{"formula": "tetragonal Ti2CO", "sg": "I41/amd, #141", "xc": "r2SCAN", "magnetic moment per atom [μ_B/atom]": 0.00}
{"formula": "tetragonal BaMgCdAs2", "sg": "I-4m2, #119", "xc": "r²SCAN+rVV10", "magnetic moment per atom [μ_B/atom]": 0.00}
{"formula": "hexagonal H3SI", "sg": "P63mc, #186", "xc": "r²SCAN+D4", "magnetic moment per atom [μ_B/atom]": 0.00}
{"formula": "orthorhombic K2WS4", "sg": "Pnma, #62", "xc": "r²SCAN+rVV10", "magnetic moment per atom [μ_B/atom]": 0.00}
{"formula": "chalcopyrite CaGeN2", "xc": "PBEsol", "magnetic moment per atom [μ_B/atom]": 0.00}
{"formula": "hexagonal KLa2PaO6", "sg": "P63/mmc, #194", "xc": "r2SCAN", "magnetic moment per atom [μ_B/atom]": 0.00}
{"formula": "rhombohedral LiCrVSe3", "sg": "R-3, #148", "xc": "r²SCAN+rVV10", "magnetic moment per atom [μ_B/atom]": 0.00}
{"formula": "trigonal TaBeAl3C4", "sg": "P-3m1, #164", "xc": "r2SCAN", "magnetic moment per atom [μ_B/atom]": 0.00}
{"formula": "rhombohedral Hg3MoO6", "sg": "R-3, #148", "xc": "r²SCAN+rVV10", "magnetic moment per atom [μ_B/atom]": 0.00}
{"formula": "RbHgCrO4", "sg": "C2/m", "xc": "r²SCAN+rVV10", "magnetic moment per atom [μ_B/atom]": 0.00}
{"formula": "LiCdBO3", "sg": "P-1", "xc": "r2SCAN", "magnetic moment per atom [μ_B/atom]": 0.00}
{"formula": "TiNbMo", "sg": "P3m1", "xc": "r2SCAN", "magnetic moment per atom [μ_B/atom]": 0.00}
{"formula": "monoclinic CsVOS2", "sg": "C2/m, #12", "xc": "PBE", "magnetic moment per atom [μ_B/atom]": 0.00}
{"formula": "triclinic RbWMoBr7", "sg": "P1, #1", "xc": "r²SCAN+rVV10", "magnetic moment per atom [μ_B/atom]": 0.00}
{"formula": "hexagonal Ba(N3)F", "sg": "P63/mmc, #194", "xc": "PBEsol", "magnetic moment per atom [μ_B/atom]": 0.00}
{"formula": "Mg2ZnAs2", "sg": "I-42d", "xc": "r²SCAN+rVV10", "magnetic moment per atom [μ_B/atom]": 0.00}
{"formula": "rhombohedral CaPrCo2O6", "sg": "R32, #155", "xc": "r2SCAN", "remark": "4f moments left out", "magnetic moment per atom [μ_B/atom]": 0.50}
{"formula": "MgScBS4", "sg": "Pnma", "xc": "r²SCANh", "magnetic moment per atom [μ_B/atom]": 0.00}
{"formula": "hexagonal YCd2", "sg": "P6/mmm, #191", "xc": "r2SCAN", "magnetic moment per atom [μ_B/atom]": 0.08}
{"formula": "triclinic BaZnSn2Se6", "sg": "P1, #1", "xc": "HSEsol", "magnetic moment per atom [μ_B/atom]": 0.00}
{"formula": "tetragonal BeZn2As2", "sg": "P-4m2, #115", "xc": "r2SCAN", "magnetic moment per atom [μ_B/atom]": 0.00}
{"formula": "cubic HgCdAl4O8", "sg": "F-43m, #216", "xc": "r2SCAN", "magnetic moment per atom [μ_B/atom]": 0.00}
{"formula": "HgPtSe3", "sg": "R-3", "xc": "r²SCAN+rVV10", "magnetic moment per atom [μ_B/atom]": 0.00}
{"formula": "monoclinic La2RhGe2", "sg": "C2/m, #12", "xc": "PBE", "magnetic moment per atom [μ_B/atom]": 0.00}
{"formula": "Mg3Ti3CdC2", "sg": "R3m", "xc": "r2SCAN", "magnetic moment per atom [μ_B/atom]": 0.00}
{"formula": "trigonal HfMnAs2", "sg": "P3m1, #156", "xc": "r2SCAN", "magnetic moment per atom [μ_B/atom]": 0.00}
{"formula": "rhombohedral Cs2RbAu3P2", "sg": "R-3m, #166", "xc": "r²SCAN+rVV10", "magnetic moment per atom [μ_B/atom]": 0.00}
{"formula": "monoclinic CaFeVO5", "sg": "C2/c, #15", "xc": "r2SCAN", "magnetic moment per atom [μ_B/atom]": 0.00}
{"formula": "trigonal BaTiWO6", "sg": "P312, #149", "xc": "r2SCAN", "magnetic moment per atom [μ_B/atom]": 0.00}
{"formula": "hexagonal LuNi4C", "sg": "P6/mmm, #191", "xc": "r2SCAN", "remark": "the magnetic order is undecided", "magnetic moment per atom [μ_B/atom]": 0.05}
{"formula": "orthorhombic CsLuCuSe3", "sg": "Cmcm, #63", "xc": "r²SCAN+rVV10", "remark": "the magnetic order is undecided", "magnetic moment per atom [μ_B/atom]": 0.06}
{"formula": "tetragonal CaSO4", "sg": "I41/a, #88", "xc": "r2SCAN", "magnetic moment per atom [μ_B/atom]": 0.00}